With r2SCAN meta-GGA, we obtain for Sc4Ni2PtCu (R-3m, No. 166) a real part of the relative permittivity at 633 nm of -2.3 and an imaginary part of the dielectric constant at a wavelength of 633 nm of 7.2.

With r2SCAN+rVV10 shifted to the HSE06 gap, we obtain for Mg2SnI6 (C2/m, No. 12) a n∞ of 2.27, an electronic dielectric constant of 5.17, a refractive index n (λ = 589 nm) of 2.42, a Δn(λ → ∞) of 0.095, a birefringence value (Δn) at λ = 589 nm of 0.118 and an Abbe no. of 10.

With r2SCAN meta-GGA, we obtain for Li5CaLaTe2 (P4/nmm, No. 129) a lowest principal plasma energy of 1.13 eV, an ωp,mid/ωp,max (principal values) of 1, a planar-surface αs of 44 %, a light transmittance τv of a layer of thickness 10 nm under daylight illumination of 75 %, a LSPR quality factor −ε′/ε″ (λ = 800 nm) of 1.18 and a reflectance at 800 nm of 73 %.

Calculations on KAgC2 (P4/mmm, No. 123) with DFT (PBEsol) yield an average volume per atom of 23.5 Å3/atom.